Simulation summary

MoCu4 (I4/mmm) was studied in DFT-r2SCAN, where its plasma energy equals 6.50 eV, its root-mean-square Fermi velocity equals 7.23 ×10⁵ m/s, its bulk resistivity × electron mean free path equals 9.21 ×10⁻¹⁶ Ω m², its minimum unscreened plasma frequency equals 4.53 eV, its largest principal plasma frequency equals 7.28 eV and its resistivity × MFP along the best axis equals 7.52 ×10⁻¹⁶ Ω m².
Within r2SCAN+rVV10, Cd2SnGeAs4 (I-4, tetragonal) (300 K) is found to have a third-order force as a percentage of the second-order force for classical thermal displacements of 18, a % of heat-carrying phonon scattering from 4ph processes of 17 and an off-diagonal contribution to lattice thermal conductivity in percent of 1.
Within r2SCAN+rVV10, the (0001) surface of ScInTe2 (R3m, rhombohedral) (top layer a half layer of In, then Te and, on the other side, top layer a half layer of In, then Te and Sc) is found to have a mean surface energy γ of 0.26 J m-2 and an average of the principal surface stresses (mean of both faces, tension positive) of 0.0 N/m.
Within r2SCAN+rVV10, AgS4 (C2/m, monoclinic) is found to have an elastic stiffness constant C11 of 39.6 GPa, an elastic stiffness constant C12 of 18.7 GPa, an elastic stiffness constant C13 of 38.9 GPa, an elastic stiffness constant C22 of 60.6 GPa, an elastic stiffness constant C23 of 31.2 GPa and an elastic stiffness constant C33 of 80.1 GPa.
Sc6P2TeSe3 (C2/m, monoclinic) was studied in DFT-r2SCAN, where its K0 equals 84 GPa.
Rb2SnZn2Te4 (C2/m, monoclinic) was studied in PET-MAD-S 1.6 (machine-learned potential) (remark: without LO-TO splitting), where its maximum zone-center phonon frequency (no LO-TO splitting) equals 193 1/cm.
Within DFT-r2SCAN, Ti2FeRh (Fm-3m, cubic) is found to have an ε2^inter(0.5 eV) of 41, an ε2^inter(0.75 eV) of 29, an ε2^inter(1 eV) of 25, an ε2^inter(1.25 eV) of 35, an ε2^inter(1.5 eV) of 27 and an ε2^inter(2 eV) of 26.
MnCuSb2 (Amm2, orthorhombic) was studied in DFT-r2SCAN, where its absolute value of the nuclear quadrupole coupling constant of copper equals 5.71 MHz and its maximum copper nuclear quadrupole resonance (NQR) frequency equals 3.09 MHz.